{"formula": "Ba4SeCl6", "sg": "No. 44", "xc": "r²SCAN+rVV10", "volume [Å³ per atom]": 30}